1. kesterite Cu2ZnSnSe4, +2% equibiaxial strain in (001): DFT (r2SCAN) (001) out-of-plane strain -2.487 %
2. Si2N2O (No. 9): DFT (PBEsol) formation energy per atom -1.7 eV per atom; vs experiment: Si2N2O (sinoite, Cmc21): formation enthalpy -925 kJ/mol (298.15 K)
3. V2GaC (P63/mmc), dilute O solute on C's site: DFT (r2SCAN) E_sol at the solubility limit 0.97 eV, ΔV -0.9 Å³ per solute atom
4. La8MgAl2 (No. 71): DFT (r2SCAN) volume 32 A^3/atom
5. Ag14AuAs (No. 38): DFT (r2SCAN) shortest Ag–Ag bond length 2.89 Å, d_NN(Ag–As) 2.89 Å, d_NN(Ag–Au) 2.91 Å
6. Fr4HgAs2 (No. 166): hybrid DFT (HSE06) computed energy band gap 0.8 eV
7. Ba3MnGe2O8 (No. 164): r2SCAN+U bulk modulus B_0 92 GPa
8. SnB2TiO6 (R-3): r2SCAN0 computed direct band gap 4.178 eV
9. SrCa4Ag2 (No. 11), neutral calcium-site vacancy (3-fold site), 28-atom simulation cell: hybrid DFT (HSE06) N(E) within ~0.4 eV of E_F 0.691 states/eV per atom
10. HfTi3Ir4GeSb3 (No. 160): DFT (r2SCAN) intrinsic resistivity at 300 K 179 μΩ·cm
11. CuCoCrF6 (P-31c): r2SCAN+U and HSE06 static dielectric constant κ 7
12. orthorhombic KAuO2 (011)/tetragonal NiF2 (110): r2SCAN+rVV10 work of separation 1.63 J m-2, shortest nearest-neighbor distance across the interface 2.01 Å, interface dipole barrier -2.04 eV